DFT results

With DFT-PBEsol, we obtain for Nd3HfSb5 (P63/mcm) a f-electron excitation energy to the unoccupied bands in the Hubbard-I approximation of 5.6 eV. Calculations on Tm2TeS2 (Immm) with DFT-PBEsol yield a f-electron excitation energy to the unoccupied bands in the Hubbard-I approximation of 6.0 eV. Calculations on Ba2EuBiO6 (R-3) with DFT-PBEsol yield a f-electron excitation energy to the unoccupied bands in the Hubbard-I approximation of 6.3 eV. With DFT-PBEsol, we obtain for EuTeS3 (R3c) a f-electron excitation energy to the unoccupied bands in the Hubbard-I approximation of 1.5 eV.